Computed values

We ran DFT-PBEsol on tetragonal ordered Hf0.5Zr0.5N (space group P4/mmm, No. 123) and found that its conventional cell volume (4 atoms) is 46.40 Å³. When Pb3SnO (space group Pm-3m) is calculated with optB86b-vdW, the conventional cell volume (Z = 1) is 127.1 Å³. When rhombohedral NiCu2Al2 (space group R3m, No. 160) is calculated with SevenNet-l3i5 (machine-learned potential), the conventional cell volume (hexagonal axes, 15 atoms) is 191.8 Å³. We ran BEEF-vdW on Y2Pt2Au (space group Immm) and found that its conventional cell volume (Z = 2) is 219.4 Å³ and its volume per atom is 21.94 Å³.